Simulation summary

1. C16H8F6O6S2 (space group P-1): r2SCAN+D3(BJ) conventional cell volume (38 atoms) 421.0 Å³
2. Hg4 S2 Se1 Te1 (space group Pm): Stillinger-Weber (force field) unit cell volume 222.2 Å³, number of atoms in the cell 8, volume per atom 27.77 Å³
3. strontium aluminum niobate (space group I4/m): MS1 (remark: doubtful) unit-cell volume (Z = 2) 238.7 Å³
4. Ga1 Hf1 Rh2 (space group I4/mmm): DFT (PBEsol) unit-cell volume (8 atoms) 121.0 Å³, volume per atom 15.12 Å³